First-principles data

rock salt ZnSe; SCAN; unit cell volume: 149.5 Å³; number of formula units Z: 4; volume per atom: 18.68 Å³
Li₂ZrO₃ (Fddd, no. 70); PBE0; unit cell volume (Z = 16): 1001 Å³
LiFeBr2I2 (C2); DFT-r2SCAN; cell volume V: 434.7 Å³; number of atoms in the cell: 12; volume per atom: 36.23 Å³
GdMoB₂ (Pnma, no. 62); DFT-r2SCAN; cell volume V (Z = 4): 214.2 Å³
Sc2Ru3Fe3C2 (P-4m2); revPBE; cell volume: 126.9 Å³; number of atoms in the cell: 10
rutile SnO₂ (P4₂/mnm, no. 136); DFT (LDA); cell volume (6 atoms): 71.54 Å³
MgCuZn (Imma, no. 74); DFT-PBEsol; cell volume (12 atoms): 176.8 Å³
CuCdO₂ (I4/mcm, no. 140); DFT-r2SCAN; volume of the unit cell (16 atoms): 189.6 Å³
Mg₃HgZn₄S₈ (P3m1, no. 156); DFT-r2SCAN; volume of the unit cell: 343.9 Å³; number of formula units Z: 1
Ca₂NiO₃F (P4/nmm, no. 129); DFT-HSE06; conventional cell volume (Z = 2): 165.8 Å³
CoCu₃Sn₄ (P3̄m1, no. 164); DFT-PBEsol; cell volume V: 141.8 Å³; number of formula units Z: 1
KAg5Nb2O8 (P-4); DFT-r2SCAN; volume of the unit cell: 271.2 Å³; number of formula units Z: 1